{"formula": "Al7Ga2W2", "sg": "C2/m", "xc": "r2SCAN", "main component Vzz of the EFG tensor at W [×10²¹ V/m²]": 10.5, "asymmetry parameter η of the W EFG tensor": 0.74, "main component Vzz of the EFG tensor at Ga [×10²¹ V/m²]": 8.68, "asymmetry parameter η of the Ga EFG tensor": 0.15, "magnitude of CQ(Ga) [MHz]": 35.9, "highest nuclear quadrupole resonance frequency of gallium [MHz]": 18.0}
{"formula": "Heusler InMgNi2", "xc": "r2SCAN", "reflectivity at 450 nm [%]": 38, "reflectivity at 550 nm [%]": 39, "reflectivity at 633 nm [%]": 54, "reflectivity at 650 nm [%]": 55}
{"formula": "Cr2GeO5", "sg": "P4_1", "xc": "r2SCAN+U", "net magnetic moment μ [μB/atom]": 0.00}
{"formula": "Ni2SnTe2", "case": "sheet, two layers, turned 180°, Te over Sn", "xc": "r2SCAN+D3(BJ)", "electronic DOS in a window of about ±0.2 eV centered on the Fermi energy [states/eV per atom]": 0.586, "binding energy per unit area between the two layers [J/m²]": 0.560}
{"formula": "BiCl6CrRb", "sg": "C2", "xc": "r2SCAN+U+rVV10", "effective density of states in the valence band at 300 K [cm⁻³]": 4.9e+20, "energy separation to the next valence band of the same spin [eV]": 0.84, "energy separation between the spin-up and spin-down valence-band maxima [eV]": 1.90}
{"formula": "Ga2TeSeS", "sg": "Cc", "xc": "r2SCAN+rVV10", "E_hull [meV/atom]": 52, "cohesive energy of the solid [eV atom⁻¹]": 3.46, "mass density [g cm⁻³]": 4.89, "spin-orbit-corrected formation energy per atom [eV atom⁻¹]": -0.589}
{"formula": "LaPdSi", "sg": "I4_1md", "xc": "HSE06", "electronic DOS in a window of about ±0.2 eV centered on the Fermi energy [states/eV per atom]": 0.462}
{"formula": "InSeI", "sg": "P3m1", "case": "on the lattice of InSeBr", "xc": "optB88-vdW", "effective mass of electrons [mₑ]": 0.30}